First-principles data

DFT-r2SCAN predicts that AlZn6AgBa2 (space group C2/m) has a principal EFG component Vzz at the Ba site of -5.31 ×10²¹ V/m², a (Vxx − Vyy)/Vzz at the Ba site of 0.02, an unsigned quadrupole coupling constant (QCC) of Ba of 30.3 MHz, a highest nuclear quadrupole resonance frequency of barium of 15.1 MHz, a principal EFG component Vzz at the Ag site of -4.47 ×10²¹ V/m² and a (Vxx − Vyy)/Vzz at the Ag site of 0.97.
r²SCAN shifted to the HSE06 gap predicts that Mo2InCsO8 (space group P-3m1) has an energy at which direct absorption first reaches 1 per micrometre of 5.88 eV, a calculated onset energy in excess of the band gap Eg of 0.13 eV, an energy at which direct absorption first reaches 10 per micrometre of 5.97 eV, an α at 589 nm (direct transitions only) of 0.00 per μm and a η_max of an ideal 0.5 μm thick solar cell (direct transitions only) of 0.0 %.
r²SCAN+rVV10 gives Sr3SbAs2 (space group P-62m) an average Bader volume per Sr atom of 21.4 Å3, an average Bader volume per Sb atom of 48.8 Å3 and an average Bader volume per As atom of 41.7 Å3.
DFT-r2SCAN predicts that La6FeGe2S14 (space group P3) (at 300 K) has a median phonon MFP for thermal transport of 12 nm, a median speed of heat-carrying phonons of 2.3 km s⁻¹ and a median relaxation time τ of the heat carriers of 4.0 ps.